First-principles data

- FeCu<sub>7</sub>La<sub>6</sub>Sr<sub>2</sub>O<sub>20</sub> [#6]: r2SCAN+U single-crystal elastic constant C46 0.0 GPa
- NiSO<sub>4</sub> [#31]: r2SCAN+U single-crystal elastic constant C44 59.2 GPa, single-crystal elastic constant C55 59.9 GPa, single-crystal elastic constant C66 56.0 GPa
- Ti<sub>2</sub>HfS [#63]: r²SCAN single-crystal elastic constant C11 259 GPa, single-crystal elastic constant C12 83.0 GPa, single-crystal elastic constant C13 112 GPa, single-crystal elastic constant C22 280 GPa, single-crystal elastic constant C23 94.9 GPa, single-crystal elastic constant C33 233 GPa
- Y<sub>5</sub>Te<sub>5</sub>S<sub>2</sub> [#12]: r2SCAN+rVV10 single-crystal elastic constant C44 21.8 GPa, single-crystal elastic constant C55 24.2 GPa, single-crystal elastic constant C66 50.1 GPa, single-crystal elastic constant C15 -4.5 GPa, single-crystal elastic constant C25 -0.7 GPa, single-crystal elastic constant C35 -3.1 GPa
- MnZr<sub>2</sub>Ge<sub>2</sub> [#12]: r²SCAN single-crystal elastic constant C44 98.1 GPa, single-crystal elastic constant C55 75.1 GPa, single-crystal elastic constant C66 94.0 GPa, single-crystal elastic constant C15 -7.2 GPa, single-crystal elastic constant C25 -3.7 GPa, single-crystal elastic constant C35 5.1 GPa
- V4MnFe [C2/m]: r²SCAN single-crystal elastic constant C11 257 GPa, single-crystal elastic constant C12 39.8 GPa, single-crystal elastic constant C13 53.9 GPa, single-crystal elastic constant C22 225 GPa, single-crystal elastic constant C23 32.2 GPa, single-crystal elastic constant C33 204 GPa
- FeCr<sub>4</sub>Nb<sub>5</sub> [#123]: r²SCAN single-crystal elastic constant C11 327 GPa, single-crystal elastic constant C12 115 GPa, single-crystal elastic constant C13 109 GPa, single-crystal elastic constant C33 317 GPa, single-crystal elastic constant C44 40.0 GPa, single-crystal elastic constant C66 44.7 GPa
- ThGeSe [I4/mmm]: r²SCAN single-crystal elastic constant C11 167 GPa, single-crystal elastic constant C12 57.1 GPa, single-crystal elastic constant C13 61.3 GPa, single-crystal elastic constant C33 156 GPa, single-crystal elastic constant C44 56.2 GPa, single-crystal elastic constant C66 67.7 GPa
- C<sub>2</sub>H<sub>8</sub>CdCl<sub>3</sub>N [#14]: r2SCAN+rVV10 single-crystal elastic constant C11 18.1 GPa, single-crystal elastic constant C12 12.7 GPa, single-crystal elastic constant C13 14.2 GPa, single-crystal elastic constant C22 22.1 GPa, single-crystal elastic constant C23 12.6 GPa, single-crystal elastic constant C33 46.5 GPa
- C<sub>4</sub>H<sub>6</sub>O<sub>6</sub> [#4]: r2SCAN+rVV10 single-crystal elastic constant C11 51.7 GPa, single-crystal elastic constant C12 14.0 GPa, single-crystal elastic constant C13 25.6 GPa, single-crystal elastic constant C22 24.7 GPa, single-crystal elastic constant C23 7.1 GPa, single-crystal elastic constant C33 100 GPa
- Zn<sub>2</sub>RhHf [#59]: r²SCAN single-crystal elastic constant C11 259 GPa, single-crystal elastic constant C12 111 GPa, single-crystal elastic constant C13 98.5 GPa, single-crystal elastic constant C22 222 GPa, single-crystal elastic constant C23 120 GPa, single-crystal elastic constant C33 197 GPa
- MoWSe<sub>2</sub>S<sub>2</sub> [#164]: r2SCAN+rVV10 single-crystal elastic constant C11 220 GPa, single-crystal elastic constant C12 51.7 GPa, single-crystal elastic constant C13 10.8 GPa, single-crystal elastic constant C33 49.0 GPa, single-crystal elastic constant C44 15.7 GPa, single-crystal elastic constant C14 0.0 GPa
- CsBe<sub>2</sub>BO<sub>3</sub>F<sub>2</sub> [#155]: r²SCAN single-crystal elastic constant C11 206 GPa, single-crystal elastic constant C12 58.8 GPa, single-crystal elastic constant C13 26.7 GPa, single-crystal elastic constant C33 44.8 GPa, single-crystal elastic constant C44 21.0 GPa, single-crystal elastic constant C14 10.4 GPa
- Er2CuB4O10 [P21/c]: r²SCAN single-crystal elastic constant C11 356 GPa, single-crystal elastic constant C12 119 GPa, single-crystal elastic constant C13 121 GPa, single-crystal elastic constant C22 349 GPa, single-crystal elastic constant C23 132 GPa, single-crystal elastic constant C33 443 GPa
- CaZn2(BO3)2 [P-3]: r2SCAN+rVV10 (remark: elastically unstable) single-crystal elastic constant C11 214 GPa, single-crystal elastic constant C12 93.2 GPa, single-crystal elastic constant C13 31.6 GPa, single-crystal elastic constant C33 57.8 GPa, single-crystal elastic constant C44 -26.5 GPa, single-crystal elastic constant C14 -10.3 GPa
- GdBa<sub>2</sub>O<sub>4</sub> [#139]: r²SCAN single-crystal elastic constant C11 152 GPa, single-crystal elastic constant C12 39.6 GPa, single-crystal elastic constant C13 63.1 GPa, single-crystal elastic constant C33 167 GPa, single-crystal elastic constant C44 38.2 GPa, single-crystal elastic constant C66 37.4 GPa
- CaAl<sub>2</sub>O<sub>7</sub>B<sub>2</sub> [#155]: r²SCAN single-crystal elastic constant C11 202 GPa, single-crystal elastic constant C12 66.5 GPa, single-crystal elastic constant C13 54.9 GPa, single-crystal elastic constant C33 160 GPa, single-crystal elastic constant C44 14.4 GPa, single-crystal elastic constant C14 10.3 GPa
- LuO<sub>2</sub>H<sub>2</sub>Br [#11]: r2SCAN+rVV10 single-crystal elastic constant C11 119 GPa, single-crystal elastic constant C12 45.5 GPa, single-crystal elastic constant C13 23.1 GPa, single-crystal elastic constant C22 156 GPa, single-crystal elastic constant C23 35.3 GPa, single-crystal elastic constant C33 78.0 GPa
- Bi<sub>5</sub>La<sub>6</sub>Se [#12]: r2SCAN+rVV10 single-crystal elastic constant C46 19.3 GPa
- orthorhombic ZnSb [#61]: r²SCAN single-crystal elastic constant C44 23.1 GPa, single-crystal elastic constant C55 47.4 GPa, single-crystal elastic constant C66 37.6 GPa
- Ca2MgZn [P4/mmm]: r²SCAN single-crystal elastic constant C11 50.0 GPa, single-crystal elastic constant C12 17.6 GPa, single-crystal elastic constant C13 25.1 GPa, single-crystal elastic constant C33 36.9 GPa, single-crystal elastic constant C44 32.5 GPa, single-crystal elastic constant C66 20.5 GPa
- InMg<sub>11</sub>Y [#12]: r²SCAN single-crystal elastic constant C44 39.6 GPa, single-crystal elastic constant C55 32.1 GPa, single-crystal elastic constant C66 30.9 GPa, single-crystal elastic constant C15 -0.8 GPa, single-crystal elastic constant C25 -3.3 GPa, single-crystal elastic constant C35 0.6 GPa
- BaLa5Te6 [C2/m]: r2SCAN+rVV10 single-crystal elastic constant C44 47.1 GPa, single-crystal elastic constant C55 46.7 GPa, single-crystal elastic constant C66 29.7 GPa, single-crystal elastic constant C15 -24.5 GPa, single-crystal elastic constant C25 25.6 GPa, single-crystal elastic constant C35 0.2 GPa
- K<sub>2</sub>Cd(SeCN)<sub>4</sub>·2H<sub>2</sub>O [#15]: r2SCAN+rVV10 single-crystal elastic constant C44 5.2 GPa, single-crystal elastic constant C55 4.6 GPa, single-crystal elastic constant C66 9.5 GPa, single-crystal elastic constant C15 -2.0 GPa, single-crystal elastic constant C25 0.4 GPa, single-crystal elastic constant C35 1.4 GPa
- SnMnMgO<sub>4</sub> [#74]: r2SCAN+U single-crystal elastic constant C44 84.1 GPa, single-crystal elastic constant C55 69.1 GPa, single-crystal elastic constant C66 43.0 GPa
- In<sub>4</sub>As<sub>3</sub>P [#215]: r2SCAN+rVV10 and r2SCAN single-crystal elastic constant C11 88.4 GPa, single-crystal elastic constant C12 50.1 GPa, single-crystal elastic constant C44 40.1 GPa
- AuCaF<sub>5</sub> [#2]: r²SCAN single-crystal elastic constant C44 22.3 GPa, single-crystal elastic constant C55 14.1 GPa, single-crystal elastic constant C66 4.6 GPa, single-crystal elastic constant C14 6.0 GPa, single-crystal elastic constant C15 -3.5 GPa, single-crystal elastic constant C16 0.5 GPa
- HfZrZn4 [Immm]: r²SCAN single-crystal elastic constant C44 83.8 GPa, single-crystal elastic constant C55 86.9 GPa, single-crystal elastic constant C66 88.8 GPa
- MnNb<sub>2</sub>Si<sub>2</sub> [#12]: r²SCAN single-crystal elastic constant C44 137 GPa, single-crystal elastic constant C55 113 GPa, single-crystal elastic constant C66 127 GPa, single-crystal elastic constant C15 -0.4 GPa, single-crystal elastic constant C25 -7.7 GPa, single-crystal elastic constant C35 9.9 GPa
- NH4NaPO3F·H2O [Pc]: r2SCAN+rVV10 single-crystal elastic constant C44 9.1 GPa, single-crystal elastic constant C55 14.5 GPa, single-crystal elastic constant C66 18.3 GPa, single-crystal elastic constant C15 1.8 GPa, single-crystal elastic constant C25 2.2 GPa, single-crystal elastic constant C35 2.4 GPa
- Au<sub>2</sub>PtBa<sub>5</sub>O [#36]: r²SCAN single-crystal elastic constant C11 47.6 GPa, single-crystal elastic constant C12 19.1 GPa, single-crystal elastic constant C13 22.0 GPa, single-crystal elastic constant C22 33.4 GPa, single-crystal elastic constant C23 15.2 GPa, single-crystal elastic constant C33 26.5 GPa
- IrZrSi [#62]: r²SCAN single-crystal elastic constant C44 135 GPa, single-crystal elastic constant C55 132 GPa, single-crystal elastic constant C66 128 GPa